DFT results

Task: estimate the r2SCAN meta-GGA result for Ti4Pt4SnSi3 (P-43m).
Answer: linear CTE α$_{avg}$ (300 K) 6.605 10⁻⁶/K, average Grüneisen parameter at 300 K 1.602, constant-pressure heat capacity at 300 K 273.1 J/(mol K) and entropy at 298.15 K 333.2 J/(mol K)

Task: estimate the PET-OMAD-S (machine-learned potential) result for In2NbVO8 (P2).
Answer: linear CTE α$_{avg}$ (300 K) 5.946 10⁻⁶/K, average Grüneisen parameter at 300 K 1.070, constant-pressure heat capacity at 300 K 229.4 J/(mol K) and entropy at 298.15 K 228.1 J/(mol K)

Task: estimate the r2SCAN meta-GGA result for V$_{3}$Mo (No. 225).
Answer: linear CTE α$_{avg}$ (300 K) 7.218 10⁻⁶/K, average Grüneisen parameter at 300 K 1.615, constant-pressure heat capacity at 300 K 96.44 J/(mol K) and entropy at 298.15 K 113.40 J/(mol K)

In the lab, Ti (P63/mmc) shows a linear thermal expansion coefficient of 8.4 10⁻⁶/K (α, high purity), a Grüneisen parameter of 1.2 (hcp, 293 K), a heat capacity of 25 J/(mol K) (hcp, 300 K) and a standard entropy of 30.7 J/(mol K) (hexagonal, 298 K).
Task: estimate the PET-OMAD-S (machine-learned potential) result for hcp titanium (Ti).
Answer: linear CTE α$_{avg}$ (300 K) 1.789 10⁻⁶/K, average Grüneisen parameter at 300 K 0.252, constant-pressure heat capacity at 300 K 23.31 J/(mol K) and entropy at 298.15 K 30.35 J/(mol K)